Simulation summary

Calculations on Sr vacancy in Sr2Si2Se5 (space group P21/c) (site 4e at 0.02 0.16 0.47, in the growth that favours it most) with r²SCAN+rVV10 with HSE06 band edges (remark: further charges may be stable) yield a formation energy with Fermi level at valence band top (charge +2) of 1.15 eV, a formation energy with Fermi level at valence band top (charge +1) of 1.60 eV, a formation energy with Fermi level at valence band top (charge 0) of 2.22 eV and a formation energy with Fermi level at valence band top (charge -2) of 3.62 eV.
With r²SCAN+rVV10 with HSE06 band edges, we obtain for Li on Zn's site in Cd7ZnTe8 (space group F-43m) (in the growth that favours it most) a formation energy with Fermi level at valence band top (charge +1) of 1.24 eV, a formation energy with Fermi level at valence band top (charge 0) of 0.71 eV and a formation energy with Fermi level at valence band top (charge -1) of 0.79 eV.
With r²SCAN with HSE06 band edges, we obtain for Bi on Ga's site in Bi25GaO39 (space group P1) (in the growth that favours it most) (remark: further charges may be stable) a formation energy with Fermi level at valence band top (charge +2) of -1.60 eV.
With r²SCAN+rVV10 with HSE06 band edges, we obtain for a Se-on-Ge antisite defect in Ba2GeTe2Se2 (space group P2_1/m) (defect formation energy minimized over growth conditions) (remark: further charges may be stable) a formation energy with Fermi level at valence band top (charge +2) of 1.84 eV, a formation energy with Fermi level at valence band top (charge +1) of 1.98 eV and a formation energy with Fermi level at valence band top (charge 0) of 1.93 eV.
With r²SCAN+rVV10 with HSE06 band edges, we obtain for the Sb vacancy in SbAs3Se6 (space group P2_1/m) (defect formation energy minimized over growth conditions) a formation energy with Fermi level at valence band top (charge +1) of 0.44 eV, a formation energy with Fermi level at valence band top (charge -1) of 1.11 eV and a formation energy with Fermi level at valence band top (charge -3) of 1.53 eV.
Calculations on H in an interstitial position in β-germanium disulphide (space group P2_1/c) (defect formation energy minimized over growth conditions) with r²SCAN+rVV10 with HSE06 band edges yield a formation energy with Fermi level at valence band top (charge +1) of -0.38 eV, a formation energy with Fermi level at valence band top (charge 0) of 1.97 eV and a formation energy with Fermi level at valence band top (charge -1) of 3.96 eV.
With r²SCAN with HSE06 band edges, we obtain for a Fe atom occupying a Ca lattice site in orthorhombic calcium dihydride (defect formation energy minimized over growth conditions) (remark: further charges may be stable) a formation energy with Fermi level at valence band top (charge +4) of -2.42 eV, a formation energy with Fermi level at valence band top (charge +3) of -1.14 eV, a formation energy with Fermi level at valence band top (charge +2) of -0.67 eV, a formation energy with Fermi level at valence band top (charge +1) of 1.14 eV, a formation energy with Fermi level at valence band top (charge 0) of 3.14 eV and a formation energy with Fermi level at valence band top (charge -1) of 6.02 eV.
With r²SCAN with HSE06 band edges, we obtain for the H vacancy in laurionite-type lead hydroxide iodide (in equilibrium with the competing phases the host would decompose into) (remark: further charges may be stable) a formation energy with Fermi level at valence band top (charge -1) of 2.23 eV.
Calculations on an O atom occupying a P lattice site in MoFe2P12 (molybdenum iron phosphide) (space group Pbcn) (defect on 8d at 0.09, 0.44, 0.36, under the growth conditions where it forms most easily) with r²SCAN with HSE06 band edges yield a formation energy with Fermi level at valence band top (charge +1) of 1.69 eV, a formation energy with Fermi level at valence band top (charge 0) of 2.25 eV and a formation energy with Fermi level at valence band top (charge -1) of 3.13 eV.
With r²SCAN with HSE06 band edges, we obtain for F on O's site in Sr3SbBO3 (space group P63/mmc) (in the growth that favours it most) a formation energy with Fermi level at valence band top (charge +1) of 0.06 eV and a formation energy with Fermi level at valence band top (charge -1) of 4.93 eV.
With r²SCAN with HSE06 band edges, we obtain for a Ti atom occupying a Ta lattice site in KNaSmTaO5 (space group P4/nmm) (defect formation energy minimized over growth conditions) a formation energy with Fermi level at valence band top (charge +1) of 0.40 eV, a formation energy with Fermi level at valence band top (charge 0) of 0.78 eV and a formation energy with Fermi level at valence band top (charge -1) of 2.27 eV.
Calculations on a native Ga interstitial in BaGa2Se4 (barium gallium selenide) (space group Cccm) (defect formation energy minimized over growth conditions) with r²SCAN+rVV10 with HSE06 band edges (remark: further charges may be stable) yield a formation energy with Fermi level at valence band top (charge +3) of -0.70 eV, a formation energy with Fermi level at valence band top (charge +2) of -0.84 eV, a formation energy with Fermi level at valence band top (charge +1) of -0.87 eV and a formation energy with Fermi level at valence band top (charge 0) of 1.88 eV.
With r²SCAN with HSE06 band edges, we obtain for a native O interstitial in α-quartz-type gallium(III) arsenate (space group P3_121) (defect formation energy minimized over growth conditions) a formation energy with Fermi level at valence band top (charge +3) of -0.76 eV, a formation energy with Fermi level at valence band top (charge +1) of 1.41 eV, a formation energy with Fermi level at valence band top (charge 0) of 3.18 eV, a formation energy with Fermi level at valence band top (charge -1) of 6.60 eV and a formation energy with Fermi level at valence band top (charge -2) of 10.34 eV.
With r²SCAN+rVV10 with HSE06 band edges, we obtain for Se on Cl's site in AgBi2Se3Cl (space group P21/m) (in the growth that favours it most) a formation energy with Fermi level at valence band top (charge 0) of 0.79 eV and a formation energy with Fermi level at valence band top (charge -1) of 0.79 eV.
With r²SCAN+rVV10 with HSE06 band edges, we obtain for Cd on Zn's site in Cd3ZnTe4 (space group P-43m) (in the growth that favours it most) a formation energy with Fermi level at valence band top (charge 0) of -0.04 eV.
With r²SCAN with HSE06 band edges, we obtain for the P vacancy in CoSb2-type rhodium diphosphide (Wyckoff site 4e at 0.34, 0.62, 0.13, growth conditions giving the lowest defect formation energy) (remark: further charges may be stable) a formation energy with Fermi level at valence band top (charge +1) of 2.09 eV, a formation energy with Fermi level at valence band top (charge 0) of 2.53 eV, a formation energy with Fermi level at valence band top (charge -1) of 3.13 eV, a formation energy with Fermi level at valence band top (charge -2) of 4.22 eV and a formation energy with Fermi level at valence band top (charge -3) of 5.31 eV.
Calculations on S on N's site in SrSiN2 (space group P21/c) (site 4e at 0.29 0.09 0.92, in the growth that favours it most) with r²SCAN with HSE06 band edges (remark: further charges may be stable) yield a formation energy with Fermi level at valence band top (charge +1) of 1.17 eV, a formation energy with Fermi level at valence band top (charge 0) of 4.30 eV, a formation energy with Fermi level at valence band top (charge -1) of 8.33 eV, a formation energy with Fermi level at valence band top (charge -2) of 12.24 eV and a formation energy with Fermi level at valence band top (charge -3) of 16.15 eV.
Calculations on a native Ge interstitial in BeGeN2 (space group Pna2_1) (in equilibrium with the competing phases the host would decompose into) with r²SCAN with HSE06 band edges (remark: further charges may be stable) yield a formation energy with Fermi level at valence band top (charge +2) of 5.03 eV, a formation energy with Fermi level at valence band top (charge +1) of 8.60 eV, a formation energy with Fermi level at valence band top (charge 0) of 11.16 eV and a formation energy with Fermi level at valence band top (charge -1) of 14.75 eV.
With r²SCAN with HSE06 band edges, we obtain for a Li atom occupying a Mg lattice site in Sr3MgPtO6 (strontium magnesium platinum oxide) (space group R-3c) (defect formation energy minimized over growth conditions) (remark: further charges may be stable) a formation energy with Fermi level at valence band top (charge -1) of 1.25 eV.
With r²SCAN with HSE06 band edges, we obtain for the Y vacancy in Y4Ga2O9 (yttrium gallium oxide) (space group P2_1/c) (Wyckoff site 4e at 0.41, 0.63, 0.06, growth conditions giving the lowest defect formation energy) (remark: further charges may be stable) a formation energy with Fermi level at valence band top (charge -3) of 10.49 eV.
With r²SCAN with HSE06 band edges, we obtain for a Cd-on-Zn antisite defect in ordered Cd0.2Zn0.8Se (space group R3m) (under growth conditions most conducive to the defect, on the 3a site at (0, 0, 0.4)) a formation energy with Fermi level at valence band top (charge 0) of 0.05 eV.
With r²SCAN with HSE06 band edges, we obtain for an O atom occupying a N lattice site in beta-strontium carbodiimide (space group R-3m) (defect formation energy minimized over growth conditions) a formation energy with Fermi level at valence band top (charge +1) of -0.58 eV, a formation energy with Fermi level at valence band top (charge 0) of 2.41 eV and a formation energy with Fermi level at valence band top (charge -1) of 5.57 eV.
Calculations on a S atom occupying a Br lattice site in potassium hexabromoselenate(IV) (space group P4/mnc) (defect on 4e at 0, 0, 0.24, at the chemical potentials of the phases the host would decompose to) with r²SCAN+rVV10 with HSE06 band edges yield a formation energy with Fermi level at valence band top (charge +1) of 0.68 eV, a formation energy with Fermi level at valence band top (charge 0) of 1.11 eV and a formation energy with Fermi level at valence band top (charge -1) of 2.26 eV.
Calculations on Tm on Na's site in Na3Tm2InSe6 (space group C2/m) (site 4g at 0 0.33 0, in the growth that favours it most) with r²SCAN+rVV10 with HSE06 band edges (remark: further charges may be stable) yield a formation energy with Fermi level at valence band top (charge +2) of -2.06 eV, a formation energy with Fermi level at valence band top (charge +1) of -0.02 eV and a formation energy with Fermi level at valence band top (charge 0) of 2.14 eV.
With r²SCAN+rVV10 with HSE06 band edges, we obtain for a La atom occupying a Ba lattice site in BaCaMgSbP (space group Cmc2_1) (defect formation energy minimized over growth conditions) a formation energy with Fermi level at valence band top (charge +1) of -0.44 eV and a formation energy with Fermi level at valence band top (charge 0) of 0.84 eV.
Calculations on an O atom occupying a Sb lattice site in Tb3Cu3Sb4 (terbium copper antimonide) (space group I-43d) (defect formation energy minimized over growth conditions) with r²SCAN with HSE06 band edges yield a formation energy with Fermi level at valence band top (charge +1) of 3.77 eV, a formation energy with Fermi level at valence band top (charge 0) of 3.97 eV, a formation energy with Fermi level at valence band top (charge -1) of 4.67 eV, a formation energy with Fermi level at valence band top (charge -2) of 5.38 eV and a formation energy with Fermi level at valence band top (charge -3) of 6.38 eV.
Calculations on a Pt-on-Mg antisite defect in La2MgPtO6 (lanthanum magnesium platinum oxide) (space group P2_1/c) (defect formation energy minimized over growth conditions) with r²SCAN with HSE06 band edges yield a formation energy with Fermi level at valence band top (charge +2) of -1.59 eV, a formation energy with Fermi level at valence band top (charge 0) of 2.42 eV, a formation energy with Fermi level at valence band top (charge -1) of 5.28 eV and a formation energy with Fermi level at valence band top (charge -2) of 7.93 eV.
With r²SCAN+rVV10 with HSE06 band edges, we obtain for the S vacancy in YSbS3 (space group P2_1/m) (Wyckoff site 2e at 0.46, 0.25, 0.33, growth conditions giving the lowest defect formation energy) (remark: further charges may be stable) a formation energy with Fermi level at valence band top (charge +2) of -0.32 eV, a formation energy with Fermi level at valence band top (charge +1) of 0.62 eV, a formation energy with Fermi level at valence band top (charge 0) of 1.16 eV, a formation energy with Fermi level at valence band top (charge -1) of 2.38 eV and a formation energy with Fermi level at valence band top (charge -2) of 3.54 eV.
Calculations on a P atom occupying a S lattice site in ordered AgTe0.5S1.5 (space group Cc) (under growth conditions most conducive to the defect, on the 4a site at (0.28, 0.13, 0.64)) with r²SCAN with HSE06 band edges yield a formation energy with Fermi level at valence band top (charge +2) of 1.68 eV, a formation energy with Fermi level at valence band top (charge +1) of 1.96 eV, a formation energy with Fermi level at valence band top (charge 0) of 2.85 eV and a formation energy with Fermi level at valence band top (charge -1) of 3.52 eV.
Calculations on a vanadium atom occupying a Cd lattice site in Cd3BeSe4 (cadmium beryllium selenide) (space group P-43m) (defect formation energy minimized over growth conditions) with r²SCAN+rVV10 with HSE06 band edges yield a formation energy with Fermi level at valence band top (charge +3) of 0.12 eV, a formation energy with Fermi level at valence band top (charge +2) of -0.35 eV, a formation energy with Fermi level at valence band top (charge +1) of -0.27 eV, a formation energy with Fermi level at valence band top (charge 0) of 1.11 eV and a formation energy with Fermi level at valence band top (charge -1) of 4.02 eV.
With r²SCAN with HSE06 band edges, we obtain for a Pm atom occupying an Ag lattice site in BaAgSF (space group P4/nmm) (defect formation energy minimized over growth conditions) a formation energy with Fermi level at valence band top (charge +2) of -0.01 eV and a formation energy with Fermi level at valence band top (charge 0) of 4.28 eV.
Calculations on a Sb atom occupying a Sn lattice site in yavapaiite-type BaSn(PO4)2 (defect formation energy minimized over growth conditions) with r²SCAN with HSE06 band edges yield a formation energy with Fermi level at valence band top (charge +1) of -3.06 eV and a formation energy with Fermi level at valence band top (charge -1) of 4.39 eV.